Computed values

CaCu2Zn4 in I4/mmm by r2SCAN → colour CIELAB (L*) 78, colour CIELAB (a*) 0.00, colour CIELAB (b*) -1, colour CIELAB (C*) 1
Ti3Cu4In2 in P-3m1 by r2SCAN → colour CIELAB (L*) 75, colour CIELAB (a*) 0.00, colour CIELAB (b*) 1, colour CIELAB (C*) 1
La2Pd4InSb3 in P-4m2 by r2SCAN → colour CIELAB (L*) 74, colour CIELAB (a*) -1, colour CIELAB (b*) 7, colour CIELAB (C*) 7
Sc6GeAs2Te3 in C2/m by r2SCAN → colour CIELAB (L*) 67, colour CIELAB (a*) 2, colour CIELAB (b*) 1, colour CIELAB (C*) 2
Ni5Ga3Si2 in Cmcm, no. 63 by r2SCAN → colour CIELAB (L*) 73, colour CIELAB (a*) 1, colour CIELAB (b*) 4, colour CIELAB (C*) 4
LaNi2Al5 in Immm, no. 71 by r2SCAN → colour CIELAB (L*) 79, colour CIELAB (a*) -2, colour CIELAB (b*) 1, colour CIELAB (C*) 2
CdBi2 in C2/m, no. 12 by r2SCAN+rVV10 → colour CIELAB (L*) 90, colour CIELAB (a*) 1, colour CIELAB (b*) 1, colour CIELAB (C*) 1
YIrP in I41md, no. 109 by r2SCAN → colour CIELAB (L*) 74, colour CIELAB (a*) -3, colour CIELAB (b*) 2, colour CIELAB (C*) 3